Pb2Y2ZnW2O12 in R-3, #148 ((0001) biaxial strain, ε = +1%) was studied in SevenNet-l3i5 (machine-learned potential), where its E_strain equals 2.001 meV per atom and its half-trace of the in-plane stress tensor (compression negative) equals 2.377 GPa. Within PET-OMAD-S (machine-learned potential), ZnCd2Se3 in P3m1, #156 (uniaxial [0001] strain of -2%) is found to have an E_strain of 2.240 meV per atom and a uniaxial stress (tension positive) of -1.354 GPa.